Computed values

HSE06 hybrid DFT gives Cl3 Cs1 I2 Rb4 [Immm] a cell volume of 885.5 Å³ and a number of formula units Z of 2.

r2SCAN+D3(BJ) predicts that Lu2S2BrI [Pmm2] has a cell volume (6 atoms) of 180.1 Å³.

r2SCAN meta-GGA gives Fe3ZnGe2 [P6/mmm] (remark: doubtful) a unit-cell volume (6 atoms) of 88.05 Å³.

DFT (PBEsol) gives F1 La1 Se1 [Cmcm] a conventional cell volume of 312.1 Å³ and a number of formula units Z of 4.

r2SCAN meta-GGA predicts that ordered V₃Al₀.₅Ga₀.₅ [Pm-3] has a unit-cell volume of 108.3 Å³ and a number of atoms in the cell of 8.

r2SCAN meta-GGA predicts that Sn2 Y1 Zn1 [P4/nmm] has a unit cell volume (8 atoms) of 185.9 Å³.

HSE06 hybrid DFT predicts that TiTaWAl [F-43m] has a volume of the conventional unit cell of 259.7 Å³ and a number of atoms in the cell of 16.

DFT (PBE) predicts that antifluorite Na₂O has a cell volume (12 atoms) of 174.6 Å³.

r2SCAN meta-GGA predicts that Ce1 Sb1 Sc1 [I4/mmm] has a unit cell volume (Z = 4) of 339.5 Å³ and a volume per atom of 28.29 Å³.

DFT (PBE) predicts that Ge1 Mo1 Si1 [Pmn2₁] has a volume of the conventional unit cell of 181.6 Å³, a number of atoms in the cell of 12 and a volume per atom of 15.14 Å³.

DFT (PBEsol) gives BiO2 [I41/amd] a volume of the unit cell (12 atoms) of 211.1 Å³.

DFT-LDA gives ordered YSc₀.₅In₀.₅N₂ [R-3m] a cell volume (hexagonal axes, 24 atoms) of 305.7 Å³.

DFT (PBEsol) predicts that Br1 Cs3 O4 S1 [P-43m] has a cell volume (9 atoms) of 268.7 Å³.

DFT (PBEsol) predicts that Hf1 Si2 Ti1 [Pmmm] has a unit cell volume of 62.15 Å³, a number of formula units Z of 1 and a volume per atom of 15.54 Å³.

DFT (PBE) gives K2Te [Fm-3m] a cell volume of 559.4 Å³ and a number of atoms in the cell of 12.

r2SCAN+SOC gives Ag3 Pt1 [I4/mmm] a volume of the unit cell (8 atoms) of 133.0 Å³.

PBE+U predicts that Na2Fe3TaO8 [C2/m] has a volume of the conventional unit cell (Z = 2) of 346.1 Å³.

r2SCAN meta-GGA predicts that Ag3 Bi4 La3 [I-43d] has a unit-cell volume of 1129 Å³ and a number of atoms in the cell of 40.

DFT (PBEsol) gives Cr1 Mo1 O6 [Pmm2] a unit cell volume of 110.0 Å³ and a number of formula units Z of 1.

r2SCAN meta-GGA predicts that MgEr [Pm-3m] (remark: doubtful) has a unit cell volume (Z = 1) of 54.31 Å³.

r2SCAN0 gives Ca7Mg24ZnO32 [Fmmm] a unit cell volume (256 atoms) of 2598 Å³.

r2SCAN+rVV10 predicts that Tl3La2AcS6 [C2/m] has a unit-cell volume of 707.8 Å³, a number of atoms in the cell of 24 and a volume per atom of 29.49 Å³.

r2SCAN+rVV10 gives Hf2 Ni1 S6 [P-3m1] a conventional cell volume (Z = 1) of 182.4 Å³ and a volume per atom of 20.27 Å³.

DFT (PBEsol) gives Au1 La1 Si2 [R-3m] a unit cell volume (hexagonal axes, 12 atoms) of 240.7 Å³ and a volume per atom of 20.06 Å³.